Formula	Space group	Functional	Result
Ba$_{2}$NiN$_{2}$	I4/mmm	r2SCAN	m* of holes parallel to the (001) plane 12 m_e
Ca$_{2}$FeTaO$_{6}$	P2$_{1}$/c	r²SCAN+U	hole effective mass at 3 degrees from the direction perpendicular to the ab plane 1.8 m_e; m$_{h}$* along b 6.4 m_e; m$_{h}$ at 3° to [100] 8.3 m_e
KUVO$_{6}$	P2$_{1}$/c	r2SCAN	m$_{h}$ at 2° to [100] 3.6 m_e; m$_{h}$* along b 4.7 m_e; hole effective mass at 2 degrees from the direction perpendicular to the ab plane 15 m_e
LaAl2B28	P1	r2SCAN	m* of holes at 18° from the normal to (100) 1.3 m_e; m*$_{h}$ (12° off [01$\bar{1}$]) 1.7 m_e; m*$_{h}$ (24° off [011]) 3.7 m_e
Sr$_{2}$CoH$_{5}$	I4mm	r2SCAN	m* of holes parallel to the (001) plane 1.9 m_e; c-axis hole effective mass 2.0 m_e
Ni2(SeO3)(SeO4)	Cm	r²SCAN+U+rVV10	m$_{h}$* along b 5.6 m_e; hole effective mass at 15 degrees from the direction perpendicular to the ab plane 6.1 m_e; m$_{h}$ at 15° to [100] 7.8 m_e
AgBS2O8	P4/ncc	r2SCAN	m* of holes parallel to the (001) plane 10 m_e; c-axis hole effective mass 19 m_e
C2H2N8O3Pb	C2/c	r²SCAN+rVV10	m* of holes at 10° from the normal to (100) 2.3 m_e; m$_{h}$* along b 6.1 m_e; m$_{h}$* (10° from c) 19 m_e
Cd3(SeO3)2(SeO4)	P21	r2SCAN	m$_{h}$* along b 3.6 m_e; m$_{h}$* (8° from c) 9.4 m_e; m* of holes at 8° from the normal to (100) 31 m_e
Ra2LaCu2TaO8	P4/mmm	r2SCAN	m* of holes parallel to the (001) plane 0.42 m_e
Li2AgPbF8	Cmmm	r2SCAN	hole eff. mass (a direction) 2.3 m_e
AgIn(SO$_{4}$)$_{2}$	R$\bar{3}$	r2SCAN	m* of holes parallel to the (001) plane 6.1 m_e; c-axis hole effective mass 31 m_e